Calculated properties

| Formula | Space group | Case | Method | Remark | Result |
|---|---|---|---|---|---|
| SrYF5 | C2/c | interstitial fluorine (F_{i}) | HSE06 hybrid DFT | - | transition level above valence band (+1/0) 0.80 eV; transition level below conduction band (+1/0) 8.69 eV; transition level above valence band (0/-1) 2.04 eV; transition level below conduction band (0/-1) 7.45 eV |
| ZnAl2S4 | Fd-3m | silicon-on-aluminum substitution (Si_{Al}) | HSE06 hybrid DFT | - | transition level above valence band (+1/0) 2.65 eV; transition level below conduction band (+1/0) 0.78 eV; transition level above valence band (0/-1) 2.88 eV; transition level below conduction band (0/-1) 0.55 eV |
| Na3NdSc2Te6 | C2/m | magnesium-on-scandium substitution (Mg_{Sc}) | HSE06 hybrid DFT | 4f levels left out | transition level above valence band (0/-1) 0.02 eV; transition level below conduction band (0/-1) 1.49 eV |
| wurtzite AlN | P63mc | hydrogen–carbon complex (H_{i}–C_{N}) | HSE06 hybrid DFT | - | transition level above valence band (+1/0) 0.49 eV; transition level below conduction band (+1/0) 5.11 eV; transition level above valence band (0/-2) 4.49 eV; transition level below conduction band (0/-2) 1.11 eV |
| wolframite-type ScTaO4 | - | magnesium-on-scandium substitution (Mg_{Sc}) | DD-RSH-CAM | - | transition level above valence band (+3/+2) 1.22 eV; transition level below conduction band (+3/+2) 5.86 eV; transition level above valence band (0/-1) 1.84 eV; transition level below conduction band (0/-1) 5.24 eV |
| Ag2Zn3F8 | C2/m | interstitial hydrogen atom (H_{i}) | r²SCAN with HSE06 band edges | - | transition level above valence band (+1/-1) 2.90 eV; transition level below conduction band (+1/-1) 0.69 eV |
| Al2Si2O7 | C2/c | Si vacancy | r²SCAN with HSE06 band edges | further charges may be stable | transition level above valence band (+2/+1) 1.35 eV; transition level below conduction band (+2/+1) 5.83 eV; transition level above valence band (+1/0) 1.91 eV; transition level below conduction band (+1/0) 5.28 eV; transition level above valence band (0/-2) 3.12 eV; transition level below conduction band (0/-2) 4.06 eV |
| KNbS2 | P63/mmc | bromine-on-sulfur substitution (Br_{S}) | DD-RSH-CAM | - | transition level above valence band (+1/0) 0.88 eV; transition level below conduction band (+1/0) 0.48 eV |